Calculations on F in an interstitial position in Ca3Pd4Bi8 (No. 55) with r²SCAN+rVV10 yield a binding energy of one added F atom of 3.41 eV, a volume that one added F atom takes up of 8.4 Å³ and a change of the cell's net moment with one F atom added of 0.00 μB.